Computed values

formula; symmetry; theory; temperature coefficient of resistance (TCR) at room temperature [% per K]; ρ(77 K) [uOhm cm]; electrical resistivity ρ at room temperature of a 8 nm wire oriented along the most favourable of the three axes [uOhm cm]; current-weighted electron mean free path at room temperature [nm]; Drude momentum relaxation time at room temperature [fs]; electronic thermal conductivity from the Wiedemann–Franz law at room temperature [W/m·K]
TaRh₂Zn; I4/mmm, no. 139; DFT (r2SCAN); 0.35; 2.4; 7.9; 12; 15; 55
Mg₄Ir₂GeSi; P-6m2, no. 187; PBEsol with spin–orbit coupling; 0.38; 1.9; 18; 14; 16; 56
Sc₅SiS₄; I4/m, no. 87; DFT (r2SCAN); 0.39; 2.4; 30; 6.5; 9.7; 33
ThRh₂; P6₃/mmc, no. 194; PBEsol with spin–orbit coupling; 0.35; 13; 110; 9.8; 20; 11
PtSbS; P213; DFT (r2SCAN); 0.36; 12; 130; 6.5; 9.4; 9.8
D03 Ta₃W; Fm-3m, no. 225; DFT (r2SCAN); 0.35; 1.8; 17; 5.4; 6.7; 71
MgZn2-type ThTc₂; -; DFT (r2SCAN); 0.35; 12; 59; 2.4; 5.6; 12
Sc4Rh7Ge6; Im-3m; DFT (r2SCAN); 0.37; 5.8; 64; 5.5; 14; 17
TiNbC₂; P4/mmm, no. 123; DFT (r2SCAN); 0.46; 1.3; 22; 5.8; 7.5; 41
Lu₅In₃O; I4/mcm, no. 140; DFT (r2SCAN); 0.36; 10; 90; 15; 33; 13
ScAl₃; P6₃/mmc, no. 194; DFT (r2SCAN); 0.39; 1.8; 31; 8.7; 12; 44
C49 TiGe₂; -; DFT (r2SCAN); 0.39; 2.9; 41; 10; 20; 27